Formula; Space group; Functional; Magnetic moment [μB per formula unit]
orthorhombic CuCa2O3; No. 63; r²SCAN; 0.00
trigonal Al2GaC; No. 156; PBEsol; 0.00